| compound | space group | theory | result |
|---|---|---|---|
| gadolinium tungsten oxide (Gd6WO12) | R-3 | DFT-r2SCAN | C11 238 GPa; C12 119 GPa; C13 95.3 GPa; C33 255 GPa; C44 71.8 GPa; C14 -4.0 GPa |
| L21 TmPd2Sn | - | DFT-r2SCAN | C11 156 GPa; C12 110 GPa; C44 38.5 GPa |
| rubidium sodium thallium fluoride (Rb2NaTlF6) | Fm-3m | DFT-r2SCAN | C11 83.3 GPa; C12 21.9 GPa; C44 17.9 GPa |
| Ni2CuGa | P4/mmm | DFT-r2SCAN | C11 274 GPa; C12 124 GPa; C13 168 GPa; C33 235 GPa; C44 127 GPa; C66 97.5 GPa |
| Sc4As2PSe | P2/m | DFT-r2SCAN | C46 16.9 GPa |
| Gd-Cr-Al compound GdCr2Al20 | Fd-3m | DFT-r2SCAN | C11 167 GPa; C12 55.2 GPa; C44 62.1 GPa |
| YAg2CuF8 | P-1 | DFT-r2SCAN | C45 -12.2 GPa; C46 -1.4 GPa; C56 -3.4 GPa |
| Ca-Ir-Zn compound Ca4IrZn | C2/c | DFT-r2SCAN | C44 11.2 GPa; C55 10.5 GPa; C66 4.8 GPa; C15 7.5 GPa; C25 3.2 GPa; C35 -5.1 GPa |